Simulation summary

OsNiLa (Imma, no. 74) by r²SCAN → number of electrons in occupied 5d states per La atom 2.4, occupied La 5d band center relative to the Fermi level -2.75 eV, number of electrons in occupied 4f states per La atom 0.3, occupied La 4f band center relative to the Fermi level -1.81 eV, number of electrons in occupied 3d states per Ni atom 8.8, occupied Ni 3d band center relative to the Fermi level -1.76 eV
BiAu4Ag (F-43m, no. 216) by r²SCAN → number of electrons in occupied 4d states per Ag atom 9.9, occupied Ag 4d band center relative to the Fermi level -4.21 eV, number of electrons in occupied 5d states per Au atom 9.8, occupied Au 5d band center relative to the Fermi level -4.25 eV, number of electrons in occupied 6s states per Bi atom 2.0, occupied Bi 6s band center relative to the Fermi level -10.93 eV
Zn2CoHf6 (P-62m, no. 189) by r²SCAN → number of electrons in occupied 5d states per Hf atom 3.2, occupied Hf 5d band center relative to the Fermi level -1.65 eV, number of electrons in occupied 3d states per Co atom 7.9, occupied Co 3d band center relative to the Fermi level -2.15 eV, number of electrons in occupied 3d states per Zn atom 9.9, occupied Zn 3d band center relative to the Fermi level -7.00 eV
In3Ag2RhLa3 (P-62m, no. 189) by r²SCAN → number of electrons in occupied 5d states per La atom 2.2, occupied La 5d band center relative to the Fermi level -1.99 eV, number of electrons in occupied 4f states per La atom 0.2, occupied La 4f band center relative to the Fermi level -1.38 eV, number of electrons in occupied 4d states per Rh atom 8.3, occupied Rh 4d band center relative to the Fermi level -2.14 eV
C8H16O5Sn (C2/c) by r2SCAN+rVV10 → number of electrons in occupied 2p states per C atom 2.9, centre of gravity of the occupied C 2p states with respect to the top of the valence band -4.07 eV, number of electrons in occupied 2p states per O atom 4.7, centre of gravity of the occupied O 2p states with respect to the top of the valence band -3.86 eV
Sn2CeLiBr8 (P2/m, no. 10) by r2SCAN+U → number of electrons in occupied 4p states per Br atom 5.4, centre of gravity of the occupied Br 4p states with respect to the top of the valence band -2.28 eV
NiLa2PN (P2_1/m, no. 11) by r²SCAN → number of electrons in occupied 5d states per La atom 1.8, occupied La 5d band center relative to the Fermi level -2.84 eV, number of electrons in occupied 4f states per La atom 0.2, occupied La 4f band center relative to the Fermi level -2.18 eV, number of electrons in occupied 3d states per Ni atom 8.8, occupied Ni 3d band center relative to the Fermi level -2.06 eV
Al2ZrHf3 (Fmm2, no. 42) by r²SCAN → number of electrons in occupied 5d states per Hf atom 3.0, occupied Hf 5d band center relative to the Fermi level -1.14 eV, number of electrons in occupied 4d states per Zr atom 3.1, occupied Zr 4d band center relative to the Fermi level -1.12 eV, number of electrons in occupied 3p states per Al atom 2.5, occupied Al 3p band center relative to the Fermi level -2.21 eV
Ga2Zn2Mg2Sr (R-3m, no. 166) by r²SCAN → number of electrons in occupied 3d states per Zn atom 10, occupied Zn 3d band center relative to the Fermi level -7.64 eV, number of electrons in occupied 4s states per Ga atom 1.6, occupied Ga 4s band center relative to the Fermi level -6.58 eV, number of electrons in occupied 4p states per Ga atom 3.8, occupied Ga 4p band center relative to the Fermi level -2.31 eV
Ag2Au8Ga (C2/m) by r²SCAN → number of electrons in occupied 4d states per Ag atom 9.9, occupied Ag 4d band center relative to the Fermi level -4.54 eV, number of electrons in occupied 5d states per Au atom 9.7, occupied Au 5d band center relative to the Fermi level -4.42 eV, number of electrons in occupied 4s states per Ga atom 1.5, occupied Ga 4s band center relative to the Fermi level -6.30 eV
wurtzite ZnO (P63mc) by r²SCAN → number of electrons in occupied 3d states per Zn atom 9.9, centre of gravity of the occupied Zn 3d states with respect to the top of the valence band -4.62 eV, number of electrons in occupied 2p states per O atom 5.4, centre of gravity of the occupied O 2p states with respect to the top of the valence band -3.14 eV
InAu2Pd2 (C2/m, no. 12) by r²SCAN → number of electrons in occupied 5p states per In atom 2.2, occupied In 5p band center relative to the Fermi level -4.02 eV
Ga2Ni4ZrHf (P-6m2, no. 187) by r²SCAN → number of electrons in occupied 5d states per Hf atom 3.0, occupied Hf 5d band center relative to the Fermi level -2.59 eV, number of electrons in occupied 4d states per Zr atom 3.1, occupied Zr 4d band center relative to the Fermi level -2.38 eV, number of electrons in occupied 3d states per Ni atom 8.8, occupied Ni 3d band center relative to the Fermi level -2.09 eV
Ce2CaRb2S6 (C2/m, no. 12) by r2SCAN+rVV10 → number of electrons in occupied 4p states per Rb atom 6.0, centre of gravity of the occupied Rb 4p states with respect to the top of the valence band -9.70 eV, number of electrons in occupied 5d states per Ce atom 2.2, number of electrons in occupied 4f states per Ce atom 1.0, centre of gravity of the occupied Ce 4f states with respect to the top of the valence band -0.42 eV, number of electrons in occupied 3p states per S atom 4.8
Ga3AuCa (Cmcm, no. 63) by r²SCAN → number of electrons in occupied 5d states per Au atom 9.6, occupied Au 5d band center relative to the Fermi level -5.34 eV, number of electrons in occupied 4s states per Ga atom 1.2, occupied Ga 4s band center relative to the Fermi level -6.46 eV, number of electrons in occupied 4p states per Ga atom 2.4, occupied Ga 4p band center relative to the Fermi level -3.47 eV
Y4Pd12In (Im-3m) by r²SCAN → number of electrons in occupied 4d states per Y atom 1.8, occupied Y 4d band center relative to the Fermi level -3.05 eV, number of electrons in occupied 4d states per Pd atom 9.3, occupied Pd 4d band center relative to the Fermi level -3.16 eV, number of electrons in occupied 5s states per In atom 1.1, occupied In 5s band center relative to the Fermi level -6.64 eV
Pd4LaAs2 (Cmmm, no. 65) by r²SCAN → number of electrons in occupied 4s states per As atom 1.5, occupied As 4s band center relative to the Fermi level -12.00 eV, number of electrons in occupied 4p states per As atom 3.5, occupied As 4p band center relative to the Fermi level -4.33 eV
BaSrHfZrO6 (F-43m) by r²SCAN → number of electrons in occupied 2p states per O atom 5.1, centre of gravity of the occupied O 2p states with respect to the top of the valence band -1.77 eV
Fe2ZrGeC (Cmcm, no. 63) by r²SCAN → number of electrons in occupied 4d states per Zr atom 2.9, occupied Zr 4d band center relative to the Fermi level -3.09 eV, number of electrons in occupied 3d states per Fe atom 6.8, occupied Fe 3d band center relative to the Fermi level -2.82 eV, number of electrons in occupied 4s states per Ge atom 1.4, occupied Ge 4s band center relative to the Fermi level -9.91 eV
CuBi2F11 (P-1, no. 2) by r2SCAN+U → number of electrons in occupied 6s states per Bi atom 1.2, centre of gravity of the occupied Bi 6s states with respect to the top of the valence band -8.69 eV, number of electrons in occupied 6p states per Bi atom 0.8, centre of gravity of the occupied Bi 6p states with respect to the top of the valence band -4.96 eV, number of electrons in occupied 3d states per Cu atom 9.0, centre of gravity of the occupied Cu 3d states with respect to the top of the valence band -3.27 eV
CoNdGe3 (I4mm, no. 107) by r²SCAN → number of electrons in occupied 4p states per Ge atom 2.7, occupied Ge 4p band center relative to the Fermi level -3.61 eV
VTl2Br4F2 (I4/mmm, no. 139) by r2SCAN+U+rVV10 → number of electrons in occupied 6s states per Tl atom 2.0, centre of gravity of the occupied Tl 6s states with respect to the top of the valence band -3.37 eV, number of electrons in occupied 6p states per Tl atom 0.6, centre of gravity of the occupied Tl 6p states with respect to the top of the valence band -2.30 eV, number of electrons in occupied 3d states per V atom 3.0, centre of gravity of the occupied V 3d states with respect to the top of the valence band -3.47 eV
Co3Pt7 (C2/m) by r²SCAN → number of electrons in occupied 3d states per Co atom 7.6, occupied Co 3d band center relative to the Fermi level -2.76 eV, number of electrons in occupied 5d states per Pt atom 9.0, occupied Pt 5d band center relative to the Fermi level -3.64 eV
C14H13AgN2O10 (P-1, no. 2) by r2SCAN+rVV10 → number of electrons in occupied 4d states per Ag atom 9.9, centre of gravity of the occupied Ag 4d states with respect to the top of the valence band -1.33 eV, number of electrons in occupied 2p states per C atom 2.3, centre of gravity of the occupied C 2p states with respect to the top of the valence band -5.55 eV, number of electrons in occupied 2p states per O atom 4.7, centre of gravity of the occupied O 2p states with respect to the top of the valence band -4.39 eV